Simulation summary

We ran DFT (r2SCAN) on K2NaMoF6 (space group Fm-3m) and found that its volume of the conventional unit cell (40 atoms) is 610.0 Å³ and its volume per atom is 15.25 Å³.
When Li1 P1 Te2 (space group R3m) is calculated with PET-MAD-S 1.6 (machine-learned potential), the cell volume V (hexagonal axes) is 357.9 Å³ and the number of atoms in the cell is 12.
We ran r²SCAN+rVV10 on monoclinic YCs<sub>3</sub>Br<sub>6</sub> (space group P2<sub>1</sub>/c) and found that its unit cell volume is 842.4 Å³ and its number of formula units Z is 2.
We ran DFT (r2SCAN) on orthorhombic PaKF<sub>6</sub> (space group Cmme) and found that its unit-cell volume (32 atoms) is 536.6 Å³.